First-principles data

Cs2RbYF6 (space group P-1, No. 2) by r2SCAN → conduction-band effective mass 0.49 m₀
MgCdZn3Se5 (space group R3m, No. 160) by PBEsol → conduction-band effective mass 0.10 m₀
MgZnGeO4 (space group Imma, No. 74) by HSE06 → conduction-band effective mass 0.30 m₀
C15H12ClN3O4 (space group Cc) by r2SCAN+rVV10 → conduction-band effective mass 13.00 m₀
C10H6As4Se4 (space group Fmmm, No. 69) by r2SCAN+D3(BJ) → conduction-band effective mass 0.42 m₀
Zn2Cd3S3Se2 (space group Imm2, No. 44) by PBEsol → conduction-band effective mass 0.10 m₀
Cs3Sb2Br6Cl3 (space group P-3m1) by r2SCAN+rVV10 → conduction-band effective mass 0.43 m₀
BeGaSiN3 (space group P2_1, No. 4) by r2SCAN → conduction-band effective mass 0.40 m₀
CsBe4P3 (space group P4/mmm) by r2SCAN (remark: doubtful) → conduction-band effective mass 0.36 m₀
RbGdMo2O8 (rubidium gadolinium bis(molybdate)) (space group P-3m1, No. 164) by r2SCAN → conduction-band effective mass 1.50 m₀
LaGaO3 (lanthanum gallate) (space group I4/mcm, No. 140) by r2SCAN → conduction-band effective mass 0.68 m₀
W4Se5Te3 (space group Cm, No. 8) by rev-vdW-DF2 (remark: doubtful) → conduction-band effective mass 0.48 m₀
Ba2CaMoO6 (space group C2/m, No. 12) by r2SCAN → conduction-band effective mass 0.98 m₀
CaFe2O2(AsO4)2 (space group C2/m) by r2SCAN+U → conduction-band effective mass 7.90 m₀
perovskite CsCaH3 (space group Pm-3m) by r2SCAN → conduction-band effective mass 0.49 m₀
C2H2Cl4 (space group P2_1/c, No. 14) by HSE06 (remark: doubtful) → conduction-band effective mass 1.66 m₀
KNbO3 (potassium niobate) (space group Amm2, No. 38) by r2SCAN → conduction-band effective mass 0.59 m₀
C30H18F4 (space group P-1) by r2SCAN+rVV10 → conduction-band effective mass 3.10 m₀
MgHgSn2AsP3 (space group P1, No. 1) by PBEsol → conduction-band effective mass 0.04 m₀
Cs2SiAsP (space group Ima2, No. 46) by HSE06 → conduction-band effective mass 0.52 m₀
C14H12O8S4 (space group P-1, No. 2) by r2SCAN+rVV10 → conduction-band effective mass 3.60 m₀
C16H12MnN2O4 (space group P-1, No. 2) by r2SCAN+rVV10 → conduction-band effective mass 2.10 m₀
SrAl2S4 (space group I422) by r2SCAN → conduction-band effective mass 0.66 m₀
AgCuGa2S2Te2 (space group C2, No. 5) by HISS → conduction-band effective mass 0.18 m₀